We ran DFT-r2SCAN on PrRe2 (space group P63/mmc) and found that its ε2^inter(0.5 eV) is 110, its ε2^inter(0.75 eV) is 93, its ε2^inter(1 eV) is 69, its ε2^inter(1.25 eV) is 48, its ε2^inter(1.5 eV) is 40 and its ε2^inter(2 eV) is 29.